Mg2RuIrSi2 (P-4m2) | r2SCAN | unit cell volume (Z = 1): 99.18 Å³
Pt3Se4S2 (R3) | LDA | unit cell volume (hexagonal axes, 27 atoms): 496.7 Å³
ZrGe2SiO8 (Cmm2) | PET-OMAD-S (machine-learned potential) | unit cell volume: 236.3 Å³ | number of atoms in the cell: 24
MgPb2SnTe4 (P2/m) | PET-MAD-S 1.6 (machine-learned potential) | unit cell volume (Z = 1): 258.1 Å³